Calculated properties

[r2SCAN] SrMg5In6 in Cmmm: bulk modulus = 42 GPa
[optB86b-vdW] Cr₅Ge₃ in #140: lattice constant a = 9.276 Å, lattice constant c = 4.684 Å [experiment: a = 9.427, c = 4.786 Å (D8m)]
[r2SCAN] Ba2In3Ge in Cm: permittivity at 633 nm (ε1) = 6.4, permittivity at 633 nm (ε2) = 20
[r2SCAN] NbVFe₂Sb₂ in #6: states at the Fermi level = 0.011 per eV per atom
[r2SCAN] ordered Ba₀.₅Ca₀.₅MoO₄ in #119: volume = 17.1 Å³ per atom
[r²SCAN shifted to the HSE06 gap + spin-orbit coupling] CsNaPtBi₂ in #63: refractive index at 589 nm (along a) = 2.94, refractive index at 589 nm (along b) = 3.43, refractive index at 589 nm (along c) = 3.13
[r²SCAN+rVV10] In₂SnSe in #122: theoretical band gap = 0.00 eV
[r²SCAN+rVV10] Tl₃Pb₂TaS₆ in #12: nearest neighbours (Ta–S) = 2.47 Å, nearest neighbours (Pb–S) = 2.89 Å, nearest neighbours (Tl–S) = 3.05 Å
[r²SCAN+U] Li₃Fe₂RhO₆ in #12: energy above hull = 3 meV/atom, density = 5.01 g/cm³
[r²SCAN+rVV10 with HSE06 band edges] Hg2PBrCl in C2/m, S on Cl's site: transition level above valence band (+3/+1) = 0.20 eV, transition level below conduction band (+3/+1) = 1.93 eV, transition level above valence band (+1/-1) = 0.75 eV, transition level below conduction band (+1/-1) = 1.39 eV
[SevenNet-l3i5 (machine-learned potential)] La₂MgZnN in #123, under 1.5 GPa pressure: lowest optical phonon at the zone centre (negative if imaginary) = 21.18 cm⁻¹
[r²SCAN+rVV10 with HSE06 band edges] Ba₂GeP₂ in #14, Si substitutional on P (SiP), crystallographic site 4e at (0.24, 0.1, 0.67), synthesis conditions most favoring the defect: formation energy with Fermi level in mid gap = 1.65 eV